Simulation summary

Crystal, Space group, Method, Result
VCoNiPt, "Pmmm, no. 47", r²SCAN, N(EF) with SOC 0.74 per eV per atom; atomisation energy per atom including spin-orbit effects 5.03 eV per atom
Sr2Ir4GaSi3, "P-4m2, no. 115", r²SCAN, N(EF) with SOC 0.39 per eV per atom
Ca2Ir2AlSn3, "Cm, no. 8", r²SCAN, N(EF) with SOC 0.41 per eV per atom
Na5Os3O12, P31m, r²SCAN, N(EF) with SOC 0.20 per eV per atom; atomisation energy per atom including spin-orbit effects 4.61 eV per atom
Hf4PdAl, "I422, no. 97", r²SCAN, N(EF) with SOC 0.95 per eV per atom
Co2PdPt3, P4/mmm, r²SCAN, N(EF) with SOC 0.80 per eV per atom
Pd3Au2Sb, Cmmm, r²SCAN, N(EF) with SOC 0.51 per eV per atom
CoPtGe, "P2_1/m, no. 11", r²SCAN, N(EF) with SOC 0.45 per eV per atom